First-principles data

At the DFT (r2SCAN) level, Al5C3N (#194) shows a maximum polar-mode LO frequency ωLO of 893 cm⁻¹.
According to DFT (r2SCAN), Sr2YInS5 (#36) has a maximum polar-mode LO frequency ωLO of 370 cm⁻¹.
At the r2SCAN+U and HSE06 level, Sr2MnWO6 (#14) shows a maximum polar-mode LO frequency ωLO of 741 cm⁻¹.
According to r2SCAN and r2SCAN+rVV10, orthorhombic SiS2 has a maximum polar-mode LO frequency ωLO of 605 cm⁻¹.